We ran r²SCAN on terbium orthoniobate (TbNbO4) [C2/c] and found that its stiffness coefficient c46 is 0.3 GPa.
We ran r²SCAN on CaAg2SnF8 [P2/m] and found that its stiffness coefficient c46 is -2.5 GPa.
When TaNi6Zn [P4/mmm] is calculated with r²SCAN, the stiffness coefficient c11 is 304 GPa, the stiffness coefficient c12 is 172 GPa, the stiffness coefficient c13 is 181 GPa, the stiffness coefficient c33 is 283 GPa, the stiffness coefficient c44 is 142 GPa and the stiffness coefficient c66 is 132 GPa.
When Sr3Ir2O7 [P2/c] is calculated with r²SCAN, the stiffness coefficient c11 is 269 GPa, the stiffness coefficient c12 is 109 GPa, the stiffness coefficient c13 is 108 GPa, the stiffness coefficient c22 is 202 GPa, the stiffness coefficient c23 is 133 GPa and the stiffness coefficient c33 is 211 GPa.